Simulation summary

orthorhombic HgSe<sub>2</sub>Zn (Pmn2<sub>1</sub>); HSE06 with spin–orbit coupling; Seebeck coefficient S of the undoped material at 600 K -493 uV/K; Seebeck coefficient S of the undoped material at 900 K -349 uV/K
rhombohedral KSmTe<sub>2</sub> (R-3m); hybrid DFT (HSE06); intrinsic Seebeck coefficient along the a axis at 900 K -37 uV/K; Seebeck coefficient S<sub>c</sub> of the undoped material at 900 K -776 uV/K
triclinic Cu<sub>2</sub>O<sub>4</sub>W (P-1); r²SCAN with spin–orbit coupling (remark: The undoped crystal's own electrons and holes change the coefficient by 10 μV/K or more up to 10¹⁹ per cm³ at 900 K, and the second set's often at heavier doping and lower temperature too. Those values, of which some even have their sign reversed, hang on the gap, and on giving electrons and holes the same relaxation time. r2SCAN usually makes a gap too narrow. HSE06 gives these bands a gap of 2.29 eV; The holes are so heavy that they may hop rather than move in bands, which the calculation assumes); Seebeck coefficient S of the undoped material at 600 K -551 uV/K; Seebeck coefficient S of the undoped material at 900 K -430 uV/K
orthorhombic Ag<sub>2</sub>CdSe<sub>2</sub>SnTe<sub>2</sub> (Fmm2); HSE06 with spin–orbit coupling; Seebeck coefficient S of the undoped material at 300 K -328 uV/K; Seebeck coefficient S of the undoped material at 600 K -182 uV/K; Seebeck coefficient S of the undoped material at 900 K -128 uV/K
trigonal BaMg<sub>2</sub>P<sub>2</sub> (P-3m1); HSE06 with spin–orbit coupling; Seebeck coefficient S of the undoped material at 900 K -304 uV/K
orthorhombic Ag<sub>2</sub>GeHgSe<sub>2</sub>Te<sub>2</sub> (Fmm2); r²SCAN with spin–orbit coupling (remark: The undoped crystal's own electrons and holes change the coefficient by 10 μV/K or more up to 10¹⁹ per cm³ at 300 K, up to 10²⁰ at 600 K and up to 10²⁰ at 900 K, and the second set's often at heavier doping and lower temperature too. Those values, of which some even have their sign reversed, hang on the overlap, and on giving electrons and holes the same relaxation time. r2SCAN can close a real gap. HSE06 gives these bands a gap of 0.20 eV); Seebeck coefficient S of the undoped material at 300 K -41 uV/K; Seebeck coefficient S of the undoped material at 600 K -44 uV/K; Seebeck coefficient S of the undoped material at 900 K -49 uV/K
rhombohedral GeSeSn<sub>4</sub>Te<sub>4</sub> (R3m); r²SCAN with spin–orbit coupling (remark: The undoped crystal's own electrons and holes change the coefficient by 10 μV/K or more up to 10¹⁸ per cm³ at 300 K, up to 10¹⁹ at 600 K and up to 10²⁰ at 900 K, and the second set's often at heavier doping and lower temperature too. Those values, of which some even have their sign reversed, hang on the gap, and on giving electrons and holes the same relaxation time. r2SCAN usually makes a gap too narrow. HSE06 gives these bands a gap of 0.17 eV); Seebeck coefficient S of the undoped material at 300 K -27 uV/K; Seebeck coefficient S of the undoped material at 600 K -47 uV/K
AgCuZnGeTe4 (I-4); r²SCAN with spin–orbit coupling (remark: The undoped crystal's own electrons and holes change the coefficient by 10 μV/K or more up to 10²⁰ per cm³ at 300 K, up to 10²⁰ at 600 K and up to 10²⁰ at 900 K, and the second set's often at heavier doping and lower temperature too. Those values, of which some even have their sign reversed, hang on the overlap, and on giving electrons and holes the same relaxation time. r2SCAN can close a real gap. HSE06 gives these bands a gap of 0.19 eV); Seebeck coefficient S of the undoped material at 300 K -7 uV/K; Seebeck coefficient S of the undoped material at 600 K -12 uV/K; Seebeck coefficient S of the undoped material at 900 K -8 uV/K
Zr3Ni2Pd2Sb4 (Pm); r²SCAN with spin–orbit coupling (remark: The undoped crystal's own electrons and holes change the coefficient by 10 μV/K or more up to 10²¹ per cm³ at 300 K, up to 10²¹ at 600 K and up to 10²¹ at 900 K, and the second set's often at heavier doping and lower temperature too. Those values, of which some even have their sign reversed, hang on the overlap, and on giving electrons and holes the same relaxation time. HSE06 gives these bands no gap); intrinsic Seebeck coefficient along the direction of highest electrical conductivity at 300 K 7 uV/K; intrinsic Seebeck coefficient along the direction of highest electrical conductivity at 600 K 13 uV/K; intrinsic Seebeck coefficient along the direction of highest electrical conductivity at 900 K 13 uV/K; intrinsic thermopower along the second most conductive direction at 300 K -41 uV/K; intrinsic thermopower along the second most conductive direction at 600 K -63 uV/K; intrinsic thermopower along the second most conductive direction at 900 K -77 uV/K
monoclinic Au<sub>2</sub>CuInO<sub>6</sub> (C2/c); r²SCAN with spin–orbit coupling (remark: The undoped crystal's own electrons and holes change the coefficient by 10 μV/K or more up to 10¹⁹ per cm³ at 600 K and up to 10²⁰ at 900 K, and the second set's often at heavier doping and lower temperature too. Those values, of which some even have their sign reversed, hang on the gap, and on giving electrons and holes the same relaxation time. r2SCAN usually makes a gap too narrow. HSE06 gives these bands a gap of 1.81 eV; The holes are so heavy that they may hop rather than move in bands, which the calculation assumes); Seebeck coefficient S of the undoped material at 600 K -283 uV/K; Seebeck coefficient S of the undoped material at 900 K -156 uV/K
orthorhombic Ba<sub>2</sub>MgP<sub>2</sub> (Cmc2<sub>1</sub>); r²SCAN with spin–orbit coupling; Seebeck coefficient S of the undoped material at 600 K -426 uV/K; Seebeck coefficient S of the undoped material at 900 K -364 uV/K
ScRuP (P-62m); r²SCAN with spin–orbit coupling (remark: The undoped crystal's own electrons and holes change the coefficient by 10 μV/K or more up to 10²¹ per cm³ at 300 K, up to 10²¹ at 600 K and up to 10²¹ at 900 K, and the second set's often at heavier doping and lower temperature too. Those values, of which some even have their sign reversed, hang on the overlap, and on giving electrons and holes the same relaxation time. r2SCAN can close a real gap. HSE06 gives these bands no gap); intrinsic Seebeck coefficient along the a axis at 300 K -2 uV/K; intrinsic Seebeck coefficient along the a axis at 600 K -5 uV/K; intrinsic Seebeck coefficient along the a axis at 900 K -8 uV/K; Seebeck coefficient S<sub>c</sub> of the undoped material at 300 K -1 uV/K; Seebeck coefficient S<sub>c</sub> of the undoped material at 600 K -1 uV/K; Seebeck coefficient S<sub>c</sub> of the undoped material at 900 K 0 uV/K
Y4SnTe4 (C2/m); HSE06 with spin–orbit coupling; S (undoped, third-best conducting axis, 300 K) -60 uV/K; S (undoped, third-best conducting axis, 600 K) -82 uV/K; S (undoped, third-best conducting axis, 900 K) -90 uV/K
orthorhombic H<sub>3</sub>NiZr (Cmcm); r²SCAN with spin–orbit coupling (remark: The undoped crystal's own electrons and holes change the coefficient by 10 μV/K or more up to 10²¹ per cm³ at 300 K, up to 10²¹ at 600 K and up to 10²¹ at 900 K, and the second set's often at heavier doping and lower temperature too. Those values hang on the overlap, and on giving electrons and holes the same relaxation time. r2SCAN can close a real gap); Seebeck coefficient S<sub>c</sub> of the undoped material at 300 K 0 uV/K; Seebeck coefficient S<sub>c</sub> of the undoped material at 600 K 1 uV/K; Seebeck coefficient S<sub>c</sub> of the undoped material at 900 K 2 uV/K
orthorhombic Ag<sub>2</sub>GeHgS<sub>2</sub>Te<sub>2</sub> (Fmm2); r²SCAN with spin–orbit coupling (remark: The undoped crystal's own electrons and holes change the coefficient by 10 μV/K or more up to 10¹⁹ per cm³ at 300 K, up to 10²⁰ at 600 K and up to 10²⁰ at 900 K, and the second set's often at heavier doping and lower temperature too. Those values, of which some even have their sign reversed, hang on the overlap, and on giving electrons and holes the same relaxation time. r2SCAN can close a real gap. HSE06 gives these bands a gap of 0.43 eV); Seebeck coefficient S<sub>c</sub> of the undoped material at 300 K -112 uV/K; Seebeck coefficient S<sub>c</sub> of the undoped material at 600 K -139 uV/K; Seebeck coefficient S<sub>c</sub> of the undoped material at 900 K -151 uV/K
orthorhombic Hg<sub>2</sub>MgSSe<sub>2</sub> (Cmc2<sub>1</sub>); HSE06 with spin–orbit coupling; intrinsic Seebeck coefficient along the a axis at 900 K -557 uV/K; undoped thermopower at 900 K with ∇T along b -538 uV/K; Seebeck coefficient S<sub>c</sub> of the undoped material at 900 K -563 uV/K
Sr2GeN2 (Cmce); r²SCAN with spin–orbit coupling (remark: The undoped crystal's own electrons and holes change the coefficient by 10 μV/K or more up to 10²⁰ per cm³ at 300 K, up to 10²⁰ at 600 K and up to 10²⁰ at 900 K, and the second set's often at heavier doping and lower temperature too. Those values, of which some even have their sign reversed, hang on the overlap, and on giving electrons and holes the same relaxation time. r2SCAN can close a real gap. HSE06 gives these bands a gap of 0.01 eV); intrinsic Seebeck coefficient along the a axis at 300 K -18 uV/K; intrinsic Seebeck coefficient along the a axis at 600 K -25 uV/K; intrinsic Seebeck coefficient along the a axis at 900 K -26 uV/K; undoped thermopower at 300 K with ∇T along b 15 uV/K; undoped thermopower at 600 K with ∇T along b 44 uV/K; undoped thermopower at 900 K with ∇T along b 52 uV/K
orthorhombic Ag<sub>5</sub>AsF<sub>2</sub>O<sub>4</sub> (Amm2); HSE06 with spin–orbit coupling; Seebeck coefficient S of the undoped material at 600 K -637 uV/K; Seebeck coefficient S of the undoped material at 900 K -432 uV/K
Ga2Te3 (Imm2); r²SCAN with spin–orbit coupling (remark: The undoped crystal's own electrons and holes change the coefficient by 10 μV/K or more up to 10¹⁸ per cm³ at 600 K and up to 10¹⁹ at 900 K, and the second set's often at heavier doping and lower temperature too. Those values, of which some even have their sign reversed, hang on the gap, and on giving electrons and holes the same relaxation time. r2SCAN usually makes a gap too narrow. HSE06 gives these bands a gap of 0.92 eV); Seebeck coefficient S of the undoped material at 300 K -288 uV/K; Seebeck coefficient S of the undoped material at 600 K -179 uV/K; Seebeck coefficient S of the undoped material at 900 K -148 uV/K
tetragonal In<sub>3</sub>Ru (P4<sub>2</sub>/mnm); r²SCAN with spin–orbit coupling (remark: The undoped crystal's own electrons and holes change the coefficient by 10 μV/K or more up to 10¹⁹ per cm³ at 600 K and up to 10²⁰ at 900 K, and the second set's often at heavier doping and lower temperature too. Those values hang on the gap, and on giving electrons and holes the same relaxation time. HSE06 gives these bands a gap of 0.56 eV); intrinsic Seebeck coefficient along the a axis at 300 K 300 uV/K; intrinsic Seebeck coefficient along the a axis at 600 K 202 uV/K; intrinsic Seebeck coefficient along the a axis at 900 K 168 uV/K; Seebeck coefficient S<sub>c</sub> of the undoped material at 300 K 375 uV/K; Seebeck coefficient S<sub>c</sub> of the undoped material at 600 K 261 uV/K; Seebeck coefficient S<sub>c</sub> of the undoped material at 900 K 166 uV/K
PbFCl-type FNdS; r²SCAN with spin–orbit coupling; Seebeck coefficient S of the undoped material at 900 K -453 uV/K
triclinic Ag<sub>2</sub>BaGeSTe<sub>3</sub> (P1); r²SCAN with spin–orbit coupling (remark: The undoped crystal's own electrons and holes change the coefficient by 10 μV/K or more up to 10¹⁹ per cm³ at 600 K and up to 10¹⁹ at 900 K, and the second set's often at heavier doping and lower temperature too. Those values, of which some even have their sign reversed, hang on the gap, and on giving electrons and holes the same relaxation time. r2SCAN usually makes a gap too narrow. HSE06 gives these bands a gap of 0.65 eV); S (undoped, third-best conducting axis, 300 K) -176 uV/K; S (undoped, third-best conducting axis, 600 K) -112 uV/K; S (undoped, third-best conducting axis, 900 K) -77 uV/K
tetragonal SSr<sub>5</sub>Te<sub>4</sub> (I4/mmm); r²SCAN with spin–orbit coupling; Seebeck coefficient S of the undoped material at 900 K -384 uV/K
ilmenite-type CuO<sub>3</sub>V (R-3); HSE06 with spin–orbit coupling; Seebeck coefficient S of the undoped material at 900 K -248 uV/K